Simulation summary

DFT (r2SCAN) run on BaMgZnV2O8 [Iba2] finished: shortest V–O distance = 1.69 Å, shortest Mg–O distance = 2.04 Å, shortest Zn–O distance = 2.05 Å, shortest Ba–O distance = 2.76 Å
DFT (r2SCAN) run on CeBiPuO2 [I4mm] finished: O quadrupolar coupling magnitude = 0.312 MHz, highest O NQR frequency = 0.094 MHz